Computed values

Calculations on PZn (space group P-1) (T/K = 300) with r²SCAN yield a frequency below which heat is carried in 100 nm grains (50%) of 74 cm-1 and a frequency below which heat is carried in 100 nm grains (90%) of 150 cm-1. With r2SCAN+U, we obtain for InNiO<sub>6</sub>Te (space group P4<sub>2</sub>nm) (T/K = 600) a frequency below which heat is carried in 100 nm grains (50%) of 93 cm-1 and a frequency below which heat is carried in 100 nm grains (90%) of 235 cm-1. With r2SCAN+rVV10, we obtain for K3BS3 (space group P21/c) (at 300 K) a frequency below which heat is carried in 100 nm grains (50%) of 39 cm-1 and a frequency below which heat is carried in 100 nm grains (90%) of 129 cm-1. With r2SCAN+rVV10, we obtain for ordered Hf<sub>0.5</sub>Ti<sub>0.5</sub>S<sub>3</sub> (space group Pm) (T/K = 600) a frequency below which heat is carried in 100 nm grains (50%) of 67 cm-1 and a frequency below which heat is carried in 100 nm grains (90%) of 163 cm-1. Calculations on Co<sub>2</sub>MgO<sub>6</sub>Sb (space group R3) (T/K = 300) with r2SCAN+U yield a frequency below which heat is carried in 100 nm grains (50%) of 102 cm-1 and a frequency below which heat is carried in 100 nm grains (90%) of 212 cm-1. Calculations on Sr3ZnPtO6 (space group R-3c) (at 300 K) with r²SCAN yield a frequency below which heat is carried in 100 nm grains (50%) of 72 cm-1 and a frequency below which heat is carried in 100 nm grains (90%) of 303 cm-1. Calculations on itsiite (B<sub>2</sub>Ba<sub>2</sub>CaO<sub>14</sub>Si<sub>4</sub>) (T/K = 600) with r²SCAN yield a frequency below which heat is carried in 100 nm grains (50%) of 80 cm-1 and a frequency below which heat is carried in 100 nm grains (90%) of 562 cm-1. With r²SCAN, we obtain for aluminium tantalate (space group Pnc2) (T/K = 300) a frequency below which heat is carried in 100 nm grains (50%) of 97 cm-1 and a frequency below which heat is carried in 100 nm grains (90%) of 348 cm-1. With r²SCAN, we obtain for lithium zinc germanate (space group Pmn2<sub>1</sub>) (T/K = 600) a frequency below which heat is carried in 100 nm grains (50%) of 88 cm-1 and a frequency below which heat is carried in 100 nm grains (90%) of 241 cm-1. With r²SCAN, we obtain for As<sub>2</sub>CaMn<sub>2</sub> (space group P-3m1) (T/K = 600) a frequency below which heat is carried in 100 nm grains (50%) of 78 cm-1 and a frequency below which heat is carried in 100 nm grains (90%) of 153 cm-1. With r2SCAN+U, we obtain for AlO<sub>3</sub>V (space group P2<sub>1</sub>/m) (T/K = 300) a frequency below which heat is carried in 100 nm grains (50%) of 159 cm-1 and a frequency below which heat is carried in 100 nm grains (90%) of 341 cm-1. Calculations on calcium magnesium nitride (space group P-3m1) (T/K = 300) with r²SCAN yield a frequency below which heat is carried in 100 nm grains (50%) of 166 cm-1 and a frequency below which heat is carried in 100 nm grains (90%) of 376 cm-1. Calculations on InO<sub>6</sub>PdTa (space group P4<sub>2</sub>nm) (T/K = 600) with r²SCAN yield a frequency below which heat is carried in 100 nm grains (50%) of 84 cm-1 and a frequency below which heat is carried in 100 nm grains (90%) of 208 cm-1. With r²SCAN, we obtain for beryllium phosphide (space group P4<sub>2</sub>/nmc) (T/K = 600) a frequency below which heat is carried in 100 nm grains (50%) of 127 cm-1 and a frequency below which heat is carried in 100 nm grains (90%) of 227 cm-1. With r²SCAN, we obtain for zirconium(IV) sulfide (space group Fd-3m) (T/K = 600) a frequency below which heat is carried in 100 nm grains (50%) of 50 cm-1 and a frequency below which heat is carried in 100 nm grains (90%) of 97 cm-1. Calculations on Ba6ZnRu2O12 (space group C2/m) (at 300 K) with r²SCAN yield a frequency below which heat is carried in 100 nm grains (50%) of 57 cm-1 and a frequency below which heat is carried in 100 nm grains (90%) of 213 cm-1. With r2SCAN+rVV10, we obtain for In<sub>2</sub>S<sub>2</sub>Se<sub>2</sub>Zn (space group C2) (T/K = 600) a frequency below which heat is carried in 100 nm grains (50%) of 41 cm-1 and a frequency below which heat is carried in 100 nm grains (90%) of 79 cm-1. Calculations on Sc2Te5O13 (space group P-1) (at 600 K) with r2SCAN+rVV10 yield a frequency below which heat is carried in 100 nm grains (50%) of 41 cm-1 and a frequency below which heat is carried in 100 nm grains (90%) of 213 cm-1. Calculations on CoMg<sub>5</sub>O<sub>6</sub> (space group C2/m) (T/K = 300) with r2SCAN+U yield a frequency below which heat is carried in 100 nm grains (50%) of 174 cm-1 and a frequency below which heat is carried in 100 nm grains (90%) of 416 cm-1. With r2SCAN+rVV10, we obtain for Sr2Ca2As2O (space group I4/mmm) (at 300 K) a frequency below which heat is carried in 100 nm grains (50%) of 79 cm-1 and a frequency below which heat is carried in 100 nm grains (90%) of 265 cm-1. With r²SCAN, we obtain for BBaF<sub>3</sub>O (space group P2<sub>1</sub>/c) (T/K = 300) a frequency below which heat is carried in 100 nm grains (50%) of 87 cm-1 and a frequency below which heat is carried in 100 nm grains (90%) of 521 cm-1. Calculations on ZnIn2SnP4 (space group I-42m) (at 300 K) with r²SCAN yield a frequency below which heat is carried in 100 nm grains (50%) of 69 cm-1 and a frequency below which heat is carried in 100 nm grains (90%) of 121 cm-1. With r2SCAN+rVV10, we obtain for Sr4SbNTe (space group Cmcm) (at 300 K) a frequency below which heat is carried in 100 nm grains (50%) of 52 cm-1 and a frequency below which heat is carried in 100 nm grains (90%) of 289 cm-1. With r2SCAN+U+rVV10, we obtain for Co3MnO8 (space group R-3m) (at 300 K) a frequency below which heat is carried in 100 nm grains (50%) of 164 cm-1 and a frequency below which heat is carried in 100 nm grains (90%) of 333 cm-1.